1. LiAgCSe3 (Cc): revPBE unit cell volume (24 atoms) 559.0 Å³, volume per atom 23.29 Å³
2. sulvanite-type Cu3VTe4 (P-43m): r2SCAN+rVV10 volume of the unit cell (8 atoms) 200.4 Å³
3. MgSnO<sub>2</sub> (P2<sub>1</sub>/m, no. 11): revPBE+D3(BJ) cell volume V (8 atoms) 122.6 Å³
4. Ti4InAsN2 (P-6m2): r2SCAN meta-GGA unit-cell volume 109.0 Å³, number of formula units Z 1
5. Ba2ZnBi3 (Pmm2): r2SCAN+rVV10 unit cell volume 220.7 Å³, number of formula units Z 1, volume per atom 36.78 Å³
6. Cd<sub>2</sub>Zn<sub>3</sub>SSe<sub>4</sub> (R3m, no. 160): MACE-MPA-0 (machine-learned potential) unit cell volume (hexagonal axes, 30 atoms) 764.3 Å³
7. VNb<sub>2</sub>TiN<sub>4</sub> (P3m1, no. 156): GGA-PBEsol unit-cell volume 78.65 Å³, number of atoms in the cell 8
8. CoNiTe<sub>4</sub> (C2/m, no. 12): SevenNet-l3i5 (machine-learned potential) volume of the conventional unit cell (12 atoms) 280.0 Å³
9. LiAgGa2 (Fm-3m): MACE-MPA-0 (machine-learned potential) volume of the conventional unit cell (Z = 4) 269.5 Å³
10. Ti<sub>3</sub>NbN<sub>4</sub> (Pm-3m, no. 221): GGA-PBE unit cell volume (8 atoms) 79.46 Å³
11. Mg<sub>5</sub>O<sub>2</sub>(AsO<sub>4</sub>)<sub>2</sub> (P-1, no. 2): r2SCAN+U volume of the conventional unit cell 404.9 Å³, number of formula units Z 2, volume per atom 11.91 Å³
12. C6H18Si2Se (C2/c): r2SCAN+rVV10 volume of the conventional unit cell (Z = 4) 1094 Å³, volume per atom 10.13 Å³
13. Sr<sub>2</sub>CuFeO<sub>6</sub> (Fm-3m, no. 225): r2SCAN+rVV10 unit-cell volume (40 atoms) 440.8 Å³
14. tristrontium silicate (Sr<sub>3</sub>SiO<sub>5</sub>) (I4/mcm, no. 140): SevenNet-0+D3(BJ) (machine-learned potential) cell volume V (Z = 4) 511.8 Å³, volume per atom 14.22 Å³
15. K<sub>2</sub>YBiS<sub>4</sub> (P2/m, no. 10): DFT-LDA volume of the unit cell (Z = 1) 198.3 Å³
16. CdHg<sub>3</sub>SeTe<sub>3</sub> (Pmm2, no. 25): GGA-PBEsol cell volume 263.9 Å³, number of atoms in the cell 8
17. La<sub>3</sub>Y<sub>9</sub>Sc<sub>7</sub>Ga<sub>9</sub>Al<sub>3</sub>SbO<sub>48</sub> (R3, no. 146): r2SCAN meta-GGA unit cell volume (hexagonal axes) 2990 Å³, number of atoms in the cell 240
18. Y2In3N5 (I4/mmm): PET-OMat-S (machine-learned potential) volume of the unit cell 275.8 Å³, number of atoms in the cell 20
19. RbNaPb<sub>2</sub>Se<sub>3</sub> (P1, no. 1): r2SCAN+rVV10 conventional cell volume 437.6 Å³, number of formula units Z 2, volume per atom 31.26 Å³
20. Ce<sub>2</sub>MnCuSi<sub>4</sub> (Amm2, no. 38): GGA-PBEsol unit cell volume (Z = 2) 271.1 Å³
21. Ag<sub>3</sub>Hg<sub>2</sub>In<sub>3</sub>Te<sub>4</sub>Se<sub>4</sub> (P2, no. 3): GGA-PBEsol volume of the unit cell 487.0 Å³, number of formula units Z 1
22. WOsGe (Pnma): r2SCAN meta-GGA volume of the conventional unit cell 178.9 Å³, number of atoms in the cell 12, volume per atom 14.91 Å³
23. RuSbS (P2<sub>1</sub>, no. 4): r2SCAN+rVV10 unit cell volume (12 atoms) 220.6 Å³
24. Cu<sub>2</sub>PdCl<sub>4</sub> (I4/m, no. 87): r2SCAN meta-GGA unit-cell volume 318.2 Å³, number of atoms in the cell 14
25. Au<sub>3</sub>Ag<sub>4</sub>In<sub>2</sub> (C2/m, no. 12): GGA-PBEsol cell volume (18 atoms) 318.2 Å³, volume per atom 17.68 Å³
26. YPd (Cmcm, no. 63): mBEEF volume of the unit cell (Z = 4) 180.1 Å³, volume per atom 22.52 Å³
27. MgTi<sub>10</sub>WO<sub>24</sub> (Immm, no. 71): HSE06 hybrid DFT unit cell volume (72 atoms) 751.0 Å³
28. AgAlSe2 (R3m): SevenNet-0 (machine-learned potential) cell volume V (hexagonal axes, Z = 3) 310.9 Å³, volume per atom 25.91 Å³
29. Cu5Al6 (Immm): PET-OMat-S (machine-learned potential) unit cell volume 307.0 Å³, number of atoms in the cell 22, volume per atom 13.95 Å³
30. zinc-blende InAs (F-43m): GGA-PBEsol cell volume V (8 atoms) 226.0 Å³, volume per atom 28.25 Å³
31. ZrPt5 (P2/m): EAM (force field) unit-cell volume (6 atoms) 99.17 Å³
32. HfW<sub>4</sub>Se<sub>10</sub> (P-3m1, no. 164): r2SCAN+rVV10 conventional cell volume (15 atoms) 322.8 Å³